Simulation summary

When NaCoH4 [Cmcm, orthorhombic] is calculated with r2SCAN meta-GGA, the mass that it can give off as H2 is 4.69 %.